Crystal & Space group & System & Theory & CO adsorption energy (RPA) [eV] \\
\hline
ZrGa & I4₁/amd & (001) surface & RPA, on RPBE's structures & -1.34 \\